{"compound": "Sc3AlN4", "space_group": "Pmmm", "method": "GGA-PBEsol", "unit-cell volume [Å³]": 84.43, "number of atoms in the cell": 8}
{"compound": "TeSe", "space_group": "P3221", "method": "r²SCAN+D4", "unit cell volume (Z = 3) [Å³]": 185.9}
{"compound": "CuNiMg2", "space_group": "Fm-3m", "method": "optPBE-vdW", "unit cell volume (16 atoms) [Å³]": 239.0}
{"compound": "Ce2O3", "space_group": "P-3m1", "method": "r²SCAN", "cell volume V (5 atoms) [Å³]": 78.75}
{"compound": "Ga5FeLa", "space_group": "P4/mmm", "method": "HSE03", "remark": "not the ground state; doubtful", "cell volume [Å³]": 130.4, "number of formula units Z": 1}
{"compound": "In2Ni", "space_group": "P-3m1", "method": "MACE-MPA-0 (machine-learned potential)", "volume of the conventional unit cell (3 atoms) [Å³]": 60.98, "volume per atom [Å³]": 20.33}
{"compound": "CoPd3Si4", "space_group": "Pm", "method": "GGA-PBE", "unit-cell volume (Z = 1) [Å³]": 113.4}
{"compound": "SnLa2PbO6", "space_group": "R3", "method": "GGA-PBE", "volume of the conventional unit cell (hexagonal axes, Z = 3) [Å³]": 509.6}
{"compound": "ZrHfN2", "space_group": "P4/mmm", "method": "GGA-PBEsol", "unit-cell volume [Å³]": 46.53, "number of atoms in the cell": 4}
{"compound": "α-SnSe", "space_group": "Pnma", "method": "rev-vdW-DF2", "cell volume [Å³]": 218.8, "number of atoms in the cell": 8}
{"compound": "MnTaGe4", "space_group": "C2/m", "method": "GGA-PBEsol", "unit cell volume (Z = 2) [Å³]": 177.3, "volume per atom [Å³]": 14.77}
{"compound": "Ca4Tl3O9", "space_group": "C2/m", "method": "r²SCAN", "conventional cell volume (32 atoms) [Å³]": 446.4, "volume per atom [Å³]": 13.95}
{"compound": "Al3Pd2Sr", "space_group": "P6/mmm", "method": "SG4", "cell volume V (6 atoms) [Å³]": 111.2}
{"compound": "MnGe4", "space_group": "Im-3m", "method": "OFR2", "unit cell volume [Å³]": 179.0, "number of atoms in the cell": 10, "volume per atom [Å³]": 17.90}
{"compound": "Pb5Se2I6", "space_group": "C2/m", "method": "r²SCAN+rVV10", "conventional cell volume (26 atoms) [Å³]": 963.7}
{"compound": "Ga3YSc2N6", "space_group": "Cm", "method": "MACE-MPA-0 (machine-learned potential)", "volume of the unit cell [Å³]": 283.8, "number of formula units Z": 2}
{"compound": "PtTmGe2", "space_group": "Immm", "method": "r²SCAN", "unit cell volume [Å³]": 604.2, "number of atoms in the cell": 32, "volume per atom [Å³]": 18.88}
{"compound": "Cd4S2SeTe", "space_group": "P3m1", "method": "AM05", "cell volume V [Å³]": 225.8, "number of atoms in the cell": 8}
{"compound": "In4Ga2P5As", "space_group": "P3m1", "method": "GGA-PBEsol", "unit cell volume (Z = 1) [Å³]": 288.7, "volume per atom [Å³]": 24.06}
{"compound": "rock-salt GeSe", "method": "LDA", "conventional cell volume (Z = 4) [Å³]": 167.8}
{"compound": "InBP2", "space_group": "P-4m2", "method": "PBEsol+D3(BJ)", "conventional cell volume (4 atoms) [Å³]": 68.23}
{"compound": "SnHfSr2O6", "space_group": "P4/mmm", "method": "r²SCAN", "unit cell volume [Å³]": 136.8, "number of atoms in the cell": 10}
{"compound": "δ′-Al3Li", "method": "GGA-PBEsol", "unit cell volume [Å³]": 63.90, "number of formula units Z": 1}
{"compound": "Cu3Th", "space_group": "Pmmn", "method": "r²SCAN", "cell volume (8 atoms) [Å³]": 142.0, "volume per atom [Å³]": 17.75}
{"compound": "AlInNSb", "space_group": "R3m", "method": "GGA-PBE", "cell volume V (hexagonal axes, Z = 3) [Å³]": 272.1}
{"compound": "GdB6", "space_group": "Pm-3m", "method": "r²SCAN+D3", "conventional cell volume (Z = 1) [Å³]": 68.11}
{"compound": "SnSrSe2", "space_group": "C2/m", "method": "r²SCAN+rVV10", "conventional cell volume (Z = 4) [Å³]": 463.5}
{"compound": "Ta2Ge", "space_group": "I4/mcm", "method": "r²SCAN", "unit cell volume [Å³]": 201.1, "number of formula units Z": 4}
{"compound": "CrWO4", "space_group": "Immm", "method": "r²SCAN", "unit-cell volume [Å³]": 125.8, "number of formula units Z": 2}
{"compound": "SnGe", "space_group": "R-3m", "method": "MACE-MPA-0 (machine-learned potential)", "volume of the conventional unit cell (hexagonal axes, 12 atoms) [Å³]": 355.9}
{"compound": "InAl2Rh3", "space_group": "P4/mmm", "method": "PET-OMat-S (machine-learned potential)", "volume of the conventional unit cell [Å³]": 88.19, "number of formula units Z": 1}
{"compound": "ScSr2O3", "space_group": "Immm", "method": "r²SCANh", "cell volume (Z = 2) [Å³]": 191.5}